Computed values

* Na₂Ba₂BiSb (sodium barium bismuth antimonide) (P-6m2): r2SCAN+rVV10 per-atom electron population of the occupied Ba(5p) states 6.0, DOS-weighted average of E − E_VBM over occupied Ba 5p states -14.08 eV, per-atom electron population of the occupied Bi(6s) states 1.8, DOS-weighted average of E − E_VBM over occupied Bi 6s states -9.97 eV, per-atom electron population of the occupied Bi(6p) states 4.9, DOS-weighted average of E − E_VBM over occupied Bi 6p states -1.40 eV